First-principles data

We ran HSE06 on chalcopyrite As2SiZn and found that its unit cell volume is 346.6 Å³ and its number of atoms in the cell is 16. When Ag2CuSn3Y3 (space group #189) is calculated with PET-MAD-S 1.6 (machine-learned potential), the volume of the conventional unit cell is 203.1 Å³ and the number of formula units Z is 1. We ran LAK on anatase O2Ti and found that its volume of the unit cell (12 atoms) is 139.6 Å³. We ran r2SCAN on Y2Th4SnSe12 (space group C2/m) and found that its unit cell volume (38 atoms) is 1262 Å³ and its volume per atom is 33.22 Å³. We ran PBEsol on MgCdGa2Al2O8 (space group Imm2) and found that its volume of the unit cell is 294.9 Å³ and its number of formula units Z is 2. When C3HfZr2 (space group #156) is calculated with rev-vdW-DF2, the unit-cell volume (Z = 1) is 96.27 Å³. We ran r²SCAN+rVV10 on F2O4Ti3 (space group #123) and found that its volume of the conventional unit cell is 94.41 Å³, its number of atoms in the cell is 9 and its volume per atom is 10.49 Å³. When Be6O5Te (space group #157) is calculated with LDA, the unit cell volume (Z = 1) is 105.3 Å³.